{"formula": "Zr5Ge4", "sg": "No. 92", "xc": "r2SCAN", "unit cell volume [Å³]": 695.5, "number of atoms in the cell": 36}